Ag3 In1 [P-3m1]; r²SCAN; phonon contribution to the c-axis resistivity at 300 K 5.739 μΩ·cm; EPC constant λ 0.352; conduction-electron mean free path at 300 K 17.70 nm